First-principles data

[r²SCAN] MgSeO3·2H2O [No. 14]: b-axis hole effective mass = 4.6 mₑ, hole mass 13° off [101] = 10 mₑ, hole mass 11° off [10−1] = 11 mₑ
[r2SCAN+U] TlPbCeBr6 [No. 163]: magnetization M = 0.11 μ_B/atom
[r²SCAN] CaLa2In [No. 123]: E_f = -0.33 eV/atom
[r2SCAN+rVV10] Ba3CaS4 [No. 123]: 5p-projected electron count per Ba site in the occupied bands = 6.0, VBM-referenced center of mass of the occupied Ba 5p partial DOS = -11.46 eV, 3p-projected electron count per S site in the occupied bands = 5.5, VBM-referenced center of mass of the occupied S 3p partial DOS = -0.93 eV
[r²SCAN] Y2CuAl [No. 123]: ε2^inter(0.5 eV) = 22, ε2^inter(0.75 eV) = 20, ε2^inter(1 eV) = 21, ε2^inter(1.25 eV) = 24, ε2^inter(1.5 eV) = 23, ε2^inter(2 eV) = 20
[r2SCAN with HSE06 band edges] Ta5B6 on H-terminated diamond(001) (remark: this method failed its lab check): n-type Schottky barrier height = 4.89 eV, p-type Schottky barrier height = 0.40 eV
[r²SCAN] HfWZn4 [No. 216]: elastic constant C11 = 291 GPa, elastic constant C12 = 95.4 GPa, elastic constant C44 = 101 GPa
[isotropic Eliashberg theory in r2SCAN] A15 Mo3Ge [Pm-3n]: superconducting critical temperature Tc (isotropic Migdal–Eliashberg, r2SCAN, with any spin–orbit coupling correction) = 1.4 K